Ga2PtIrLa (space group Cmme, #67), Ge_Ga center (5-fold site), sublattice concentration 1/12; hybrid DFT (HSE06); substitution energy: -0.21 eV
InZn2Ca2 (space group P4/mbm, #127), Pb_In center, sublattice concentration 1/6; r2SCAN+SOC (remark: doubtful: it includes the strain energy of another functional's geometry); substitution energy: -0.09 eV
Ba2CdAsBi (space group Cmc21, #36), Si_As center, sublattice concentration 1/6; SG4; substitution energy: 1.92 eV
RhYSb (space group F-43m, #216), Sc_Y center, sublattice concentration 1/8; PET-MAD-S 1.6 (machine-learned potential); substitution energy: 0.12 eV
Ga2Se2Te (space group I41md, #109), P_Se center, sublattice concentration 1/12; hybrid DFT (HSE06); substitution energy: 2.03 eV
Zn7MgS5Se3 (space group P3m1, #156), As_S center (site 5 of 5), sublattice concentration 1/15; hybrid DFT (HSE06) (remark: doubtful: it includes the strain energy of another functional's geometry); substitution energy: 2.89 eV
kesterite-type ZnCu2GeS4, Au_Zn center, sublattice concentration 1/4; r2SCAN+SOC; substitution energy: 2.29 eV
In4N3P (space group Pm, #6), C_N center (site 2 of 3), sublattice concentration 1/12; BEEF-vdW (remark: doubtful: it includes the strain energy of another functional's geometry); substitution energy: 2.17 eV
TiZr4HfN6 (space group P4mm, #99), Se_N center (site 6 of 6), sublattice concentration 1/24; hybrid DFT (HSE06); substitution energy: 4.70 eV
MoTi2 (space group I4/mmm, #139), Zr_Ti center, sublattice concentration 1/18; DFT (r2SCAN); substitution energy: 0.18 eV
RuSc2LiO6 (space group P21/c, #14), Ti_Sc center, sublattice concentration 1/8; DFT (r2SCAN) (remark: not the ground state); substitution energy: 0.85 eV
GaTa6Sb (space group Pm-3, #200), Sc_Ta center, sublattice concentration 1/24; hybrid DFT (HSE06) (remark: doubtful: it includes the strain energy of another functional's geometry); substitution energy: 0.25 eV
PdAl (space group P213), Si substituting for Al, 1 in 16; DFT-PBEsol (remark: doubtful); substitution energy: 0.32 eV
D88 Zr5Si3, Ta_Zr center (8-fold site), sublattice concentration 1/20; SCAN+rVV10 (remark: doubtful: it includes the strain energy of another functional's geometry); substitution energy: 0.42 eV
Mo3TiS5Se3 (space group Cm, #8), In_Mo center (site 3 of 3), sublattice concentration 1/6; HSE06+D3(BJ); substitution energy: 3.65 eV
InCaSr2N (space group P4/mmm, #123), Hf_Sr center, sublattice concentration 1/12; optB88-vdW (remark: doubtful: it includes the strain energy of another functional's geometry); substitution energy: -1.09 eV
Mn3Co (space group P63/mmc), Mo substituting for Mn, 1 in 18; DFT (r2SCAN); substitution energy: 0.27 eV
Co3CrTa2 (space group R-3m, #166), Fe_Co center, sublattice concentration 1/12; DFT (r2SCAN); substitution energy: 0.30 eV
Ca2RuNiGe2 (space group P-4m2), Co substituting for Ru, 1 in 4; vdW-DF2 (remark: doubtful: it includes the strain energy of another functional's geometry); substitution energy: 0.20 eV
B2 RuV, Sn_V center, sublattice concentration 1/16; PET-OMat-S (machine-learned potential); substitution energy: 0.23 eV
AlTaTi2C2 (space group P-3m1, #164), Si_C center (next to 3 Ta and 3 Ti), sublattice concentration 1/16; hybrid DFT (HSE06); substitution energy: 4.20 eV
ZnS (space group P3m1, #156), As_Zn center (site 1 of 8), sublattice concentration 1/24; PET-OMat-S (machine-learned potential); substitution energy: 3.40 eV
Ba5Ag3 (space group P63/mcm), Ca substituting for Ba (14-fold site), 1 in 20; DFT (r2SCAN); substitution energy: -0.03 eV
Zr3Co2Si4 (space group C2/m, #12), Mo_Zr center (13-fold site), sublattice concentration 1/9; DFT (r2SCAN); substitution energy: 1.61 eV
Ta4N5 (space group I4/m, #87), As_N center (4-fold site), sublattice concentration 1/20; DFT-PBEsol; substitution energy: 4.93 eV
MgCu2O3 (space group Pmmn), N substituting for O (4-fold site), 1 in 24; hybrid DFT (HSE06); substitution energy: 3.66 eV
MgCdIn4O8 (space group C2/m), Ge substituting for In (6-fold site), 1 in 8; r2SCAN+SOC (remark: doubtful: it includes the strain energy of another functional's geometry); substitution energy: 0.93 eV
Pt2AgS4 (space group I41/amd), Cl substituting for S, 1 in 16; DFT-PBEsol; substitution energy: 0.18 eV
Nb2WSi3C6 (space group P3m1), As substituting for C (site 1 of 6), 1 in 24; hybrid DFT (HSE06); substitution energy: 2.06 eV
Cd2Zn4S3Se3 (space group Pm), Hg substituting for Zn (site 1 of 4), 1 in 8; DFT (r2SCAN); substitution energy: 1.38 eV
AgTi2 (space group I4/mmm, #139), Y_Ti center, sublattice concentration 1/18; DFT (r2SCAN); substitution energy: 0.77 eV
ZrMoCN (space group P3), Sn substituting for Zr (3-fold site), 1 in 9; DFT-PBEsol; substitution energy: 2.87 eV